First-principles data

When SnGeS2 (Pmn21) is calculated with r2SCAN+rVV10 and r2SCAN (remark: signs depend on the cell's orientation), the d15 is 15.7 pC/N, the d24 is -4.2 pC/N, the d31 is -3.5 pC/N, the d32 is -7.3 pC/N and the d33 is 21.4 pC/N.
When Sr5Zr3F22 (P21212, No. 18) is calculated with r2SCAN meta-GGA (remark: signs depend on the cell's orientation), the d14 is -0.1 pC/N, the d25 is -3.0 pC/N and the d36 is 1.8 pC/N.
When LiGaSiO4 (R3, No. 146) is calculated with r2SCAN meta-GGA (remark: signs depend on the cell's orientation), the d11 is 0.1 pC/N, the d14 is -0.1 pC/N, the d15 is -0.7 pC/N, the d22 is 0.4 pC/N, the d31 is -0.2 pC/N and the d33 is 0.6 pC/N.
We ran r2SCAN meta-GGA on Cu2InAlSe2S2 (P1, No. 1) (remark: signs depend on the cell's orientation) and found that its d11 is 0.3 pC/N, its d12 is 0.3 pC/N, its d13 is 0.2 pC/N, its d14 is -3.7 pC/N, its d15 is -0.2 pC/N and its d16 is -1.4 pC/N.